Mg5FeO6 in C2/m by r²SCAN+U (remark: has imaginary modes) => most imaginary phonon frequency -401 cm-1, highest phonon frequency 680 cm-1, highest longitudinal phonon frequency at gamma 680 cm-1
Bi3In5S12 in C2/m, sulfur self-interstitial by r²SCAN with HSE06 band edges (remark: further charges may be stable) => transition level above valence band (+5/+4) 0.38 eV, transition level below conduction band (+5/+4) 1.71 eV, transition level above valence band (+4/+2) 0.74 eV, transition level below conduction band (+4/+2) 1.35 eV, transition level above valence band (+2/0) 1.39 eV, transition level below conduction band (+2/0) 0.70 eV
ordered Mg0.25Cd0.75O in Cmmm, electron carriers by r²SCAN+SOC (remark: The undoped crystal's own electrons and holes change the coefficient by 10 μV/K or more up to 10¹⁸ per cm³ at 600 K and up to 10¹⁹ at 900 K, and the second set's often at heavier doping and lower temperature too. Those values hang on the gap, and on giving electrons and holes the same relaxation time. r2SCAN usually makes a gap too narrow. HSE06 gives these bands a gap of 1.33 eV) => highest power factor over relaxation time (300 K) 1.8 ×10¹⁰ W/(m K² s), highest power factor over relaxation time (600 K) 4.9 ×10¹⁰ W/(m K² s), highest power factor over relaxation time (900 K) 8.8 ×10¹⁰ W/(m K² s)
BAl4N2P3 in I-4m2 by r²SCAN => density of states within about 0.2 eV of the Fermi level 0.069 states/eV per atom
Y2Ru2Ga in Immm by r²SCAN => plasma frequency 3.75 eV, rms Fermi velocity 3.88 ×10⁵ m/s, resistivity times mean free path 15.2 ×10⁻¹⁶ Ω m², lowest plasma frequency 2.86 eV, highest plasma frequency 4.32 eV, resistivity times mean free path along best axis 13.1 ×10⁻¹⁶ Ω m²
Y2NCl3 in Pbcn by r²SCAN => highest polar longitudinal frequency 609 cm-1
ScTa2O6 in P321 by r²SCAN => states at the Fermi level 0.33 per eV per atom
ScSb3Te6 in R-3m, fluorine dopant on a tellurium site, reduced coordinates (0.5, 0, 0), position 9e by r²SCAN+rVV10 with HSE06 band edges => transition level above valence band (+1/-1) 0.63 eV, transition level below conduction band (+1/-1) 0.35 eV
Rb3K2AuBi2 in R-3m by r²SCAN+rVV10 => isochoric specific heat at 298 K 0.208 J/(g K)
GdYCu2O2Te2 in P4mm by r²SCAN => mean Bader charge (Gd) 2.03 e, mean Bader charge (Y) 2.14 e, mean Bader charge (Cu) 0.24 e, mean Bader charge (O) -1.41 e, mean Bader charge (Te) -0.92 e
BaAu2GaSi in P4/nmm by r²SCAN => resistivity times mean free path along worst axis 22.6 ×10⁻¹⁶ Ω m²
Ag3AsS4 (silver tetrathioarsenate) in I-42m by HSE06 => electronic permittivity 6.55, refractive index 2.56, birefringence 0.033, reflectance below the gap 0.192, electronic polarisability 28.2 Å³ per formula unit